Computed values

## ScMo5 (Cmmm)
r²SCAN results
unit cell volume: 194.4 Å³
number of atoms in the cell: 12

## Cs$_2$CaMgCl$_6$ (#225)
r²SCAN+rVV10 results
conventional cell volume: 1121 Å³
number of formula units Z: 4